Computed values

Task: estimate the DFT-PBE result for Co₆TaNb (space group P4/mmm).
Answer: volume of the unit cell 96.35 Å³ and number of formula units Z 1

Task: estimate the DFT (r2SCAN) result for Zn₄CdSSe₄ (space group I-4m2).
Answer: unit cell volume 463.6 Å³ and number of formula units Z 2

Task: estimate the MS-PBEl result for Mo₄Mn (space group R-3m) (remark: not the ground state).
Answer: volume of the conventional unit cell (hexagonal axes, 15 atoms) 227.0 Å³

Q: What does MACE-MPA-0+D3(BJ) (machine-learned potential) give for Zr2SiGeO8 (space group I-4)?
A: The cell volume V is 249.7 Å³ and the number of atoms in the cell is 24.

Task: estimate the OFR2 result for CoMn₃Si₄ (space group R3).
Answer: unit cell volume (hexagonal axes) 264.7 Å³ and number of atoms in the cell 24

Q: What does SevenNet-l3i5 (machine-learned potential) give for YLaSr₂O₈ (space group Cm)?
A: The unit cell volume (24 atoms) is 384.8 Å³.

Q: What does DFT-PBEsol give for PtCoMnV (space group Pmmm) (remark: doubtful)?
A: The conventional cell volume is 48.48 Å³, the number of formula units Z is 1 and the volume per atom is 12.12 Å³.

Q: What does SevenNet-0 (machine-learned potential) give for InPd₂Sr₂ (space group C2/c)?
A: The volume of the conventional unit cell (Z = 4) is 528.5 Å³.

Q: What does hybrid DFT (HSE06) give for Mg4P2Te (space group I-4m2)?
A: The unit-cell volume is 351.3 Å³, the number of atoms in the cell is 14 and the volume per atom is 25.09 Å³.

Q: What does optPBE-vdW give for Ag₂CaSiS₃Se (space group P1)?
A: The cell volume (8 atoms) is 184.5 Å³ and the volume per atom is 23.07 Å³.

Task: estimate the hybrid DFT (HSE06) result for CoZr₂Hf (space group Cmc2₁).
Answer: volume of the unit cell (Z = 4) 315.6 Å³ and volume per atom 19.72 Å³

Q: What does DFT-PBE give for HfTiCN (space group P3m1)?
A: The volume of the unit cell is 44.42 Å³ and the number of formula units Z is 1.

Q: What does PET-OMat-S (machine-learned potential) give for Sr2La6Li3Mg (space group I4mm)?
A: The conventional cell volume is 838.6 Å³ and the number of atoms in the cell is 24.

Q: What does rVV10 give for Zn3P2S8 (space group P-4n2)?
A: The cell volume is 564.5 Å³ and the number of atoms in the cell is 26.

Task: estimate the r2SCAN+rVV10 result for CrSiTeO₈ (space group P-1).
Answer: unit cell volume (Z = 2) 300.3 Å³

Task: estimate the optB88-vdW result for Zn₂NaRbP₂ (space group P4mm).
Answer: unit cell volume 136.9 Å³ and number of formula units Z 1